Calculations on HfTi<sub>2</sub>GeO<sub>8</sub> (Imm2) with MACE-MPA-0 (machine-learned potential) yield a unit cell volume (Z = 2) of 262.7 Å³.
With r²SCAN, we obtain for Sb6O13 (C2) a unit cell volume of 557.5 Å³ and a number of formula units Z of 2.
With HSEsol, we obtain for sillenite bismuth silicon oxide a unit cell volume of 1009 Å³ and a number of atoms in the cell of 66.
With HSE, we obtain for the Mo-Co compound Mo<sub>2</sub>Co (I4/mcm) a unit cell volume (Z = 4) of 163.3 Å³.
Calculations on the radium actinium niobium oxide Ra<sub>2</sub>AcNbO<sub>6</sub> (C2/m) with GGA-PBEsol yield a unit cell volume of 339.0 Å³ and a number of atoms in the cell of 20.
Calculations on the Fe-Co-Ni compound Fe<sub>2</sub>Co<sub>2</sub>Ni (I4mm) with CHGNet 0.3.0 (machine-learned potential) (remark: doubtful: it relaxed to a cell whose proportions differ from the given one's by over 8%) yield a unit cell volume (10 atoms) of 110.3 Å³ and a volume per atom of 11.03 Å³.
With SevenNet-l3i5 (machine-learned potential), we obtain for YGaAl3N5 (Imm2) a unit cell volume (Z = 2) of 245.0 Å³.
Calculations on Sc<sub>4</sub>CN (P2/m) with revTPSS yield a unit cell volume (Z = 1) of 101.2 Å³.
Calculations on the gold rhodium fluoride AuRhF<sub>4</sub> (Cmmm) with vdW-DF3-opt1 yield a unit cell volume (Z = 2) of 180.7 Å³ and a volume per atom of 15.06 Å³.
Calculations on TiSi2O6 (C222) with GGA-PBE yield a unit cell volume (Z = 2) of 286.4 Å³.
Calculations on TaNi2Ga (Fm-3m) with GGA-PBEsol yield a unit cell volume (16 atoms) of 205.9 Å³.
With PET-MAD-S 1.6 (machine-learned potential), we obtain for the yttrium scandium telluride YScTe<sub>4</sub> (C2/c) a unit cell volume of 766.5 Å³, a number of formula units Z of 4 and a volume per atom of 31.94 Å³.
Calculations on SrPd2Sn2 (P4/nmm) with HISS yield a unit cell volume (Z = 2) of 231.4 Å³.
Calculations on Li5CoSeO2 (P4/mmm) with r²SCAN yield a unit cell volume (9 atoms) of 117.9 Å³.
With vdW-DF, we obtain for the silver tin antimonide Ag<sub>4</sub>SnSb (P4mm) a unit cell volume of 139.1 Å³ and a number of formula units Z of 1.
With GGA-PBEsol, we obtain for the Hf-Zr-Al-Pb compound Hf<sub>3</sub>Zr<sub>3</sub>AlPb (R-3) a unit cell volume (hexagonal axes, 48 atoms) of 1010 Å³.
Calculations on orthorhombic CsTa8Si2Te8 (C222, #21) with r²SCAN yield a unit cell volume of 1088 Å³ and a number of atoms in the cell of 38.
With r2SCAN+D3(BJ), we obtain for the Ag-Cu-In compound Ag<sub>2</sub>CuIn (P-6m2) a unit cell volume of 68.28 Å³ and a number of atoms in the cell of 4.
With r²SCAN, we obtain for the aluminum rhodium oxide AlRh<sub>3</sub>O<sub>6</sub> (R3) a unit cell volume (hexagonal axes, 30 atoms) of 302.4 Å³.
With r²SCAN, we obtain for the nickel rhodium boride NiRhB (F-43m) a unit cell volume of 127.4 Å³ and a number of formula units Z of 4.
With r2SCAN+U, we obtain for Na<sub>2</sub>Mn<sub>2</sub>As<sub>2</sub>O<sub>7</sub>(AsO<sub>4</sub>) (P1) a unit cell volume of 246.2 Å³ and a number of atoms in the cell of 18.
With HSE, we obtain for GaAl<sub>3</sub>BP<sub>5</sub> (R3m) a unit cell volume (hexagonal axes) of 561.6 Å³ and a number of formula units Z of 3.
With r2SCAN+rVV10, we obtain for the lanthanum yttrium telluride La<sub>6</sub>YTe<sub>8</sub> (Fm-3m) a unit cell volume of 2122 Å³, a number of atoms in the cell of 60 and a volume per atom of 35.37 Å³.
With PET-OMAD-S (machine-learned potential), we obtain for In<sub>5</sub>Al<sub>2</sub>N<sub>3</sub>Sb<sub>4</sub> (R3m) a unit cell volume (hexagonal axes) of 1001 Å³, a number of formula units Z of 3 and a volume per atom of 23.83 Å³.
Calculations on TlPbI<sub>2</sub>Br (Pmmm) with PET-OMAD-S (machine-learned potential) yield a unit cell volume of 202.0 Å³ and a number of atoms in the cell of 5.
With r2SCANh, we obtain for the lead indium nitride PbIn<sub>31</sub>N<sub>32</sub> (Pm-3m) a unit cell volume of 805.8 Å³, a number of formula units Z of 1 and a volume per atom of 12.59 Å³.
Calculations on Sn<sub>2</sub>BiSbSe<sub>5</sub> (Cm) with r²SCAN yield a unit cell volume (18 atoms) of 527.6 Å³ and a volume per atom of 29.31 Å³.
Calculations on Zr4CoPt3Ge4 (Pm) with GGA-PBEsol yield a unit cell volume (12 atoms) of 196.5 Å³ and a volume per atom of 16.37 Å³.
With GGA-PBEsol, we obtain for Mg<sub>2</sub>Hg<sub>4</sub>SeS<sub>5</sub> (P1) a unit cell volume of 299.1 Å³ and a number of atoms in the cell of 12.
Calculations on the calcium bismuth oxide Ca<sub>7</sub>Bi<sub>3</sub>O<sub>2</sub> (I4/mmm) with HSE yield a unit cell volume of 611.5 Å³ and a number of formula units Z of 2.
Calculations on the zirconium aluminum silicide Zr<sub>2</sub>AlSi<sub>2</sub> (Immm) with HSE yield a unit cell volume of 170.6 Å³ and a number of atoms in the cell of 10.
With r2SCAN+rVV10, we obtain for Cu<sub>3</sub>SiBS<sub>5</sub> (P1) a unit cell volume (10 atoms) of 158.5 Å³ and a volume per atom of 15.85 Å³.